Calculated properties

r2SCAN meta-GGA predicts that La₃Zn₃Sn₂ (Cmcm) has an average Bader volume per La atom of 26.0 Å^3, an average Bader volume per Zn atom of 24.5 Å^3 and an average Bader volume per Sn atom of 33.6 Å^3. r2SCAN+U predicts that VP₂O₇ (P1̄) has an average Bader volume per V atom of 6.7 Å^3, an average Bader volume per P atom of 2.8 Å^3 and an average Bader volume per O atom of 15.6 Å^3. r2SCAN meta-GGA predicts that La6RuIr2Au (R3) has an average Bader volume per La atom of 28.3 Å^3, an average Bader volume per Ru atom of 32.6 Å^3, an average Bader volume per Ir atom of 35.1 Å^3 and an average Bader volume per Au atom of 36.3 Å^3. r2SCAN meta-GGA gives CaLaAu₂ (Fm3̄m) an average Bader volume per Ca atom of 14.1 Å^3, an average Bader volume per La atom of 22.4 Å^3 and an average Bader volume per Au atom of 32.1 Å^3.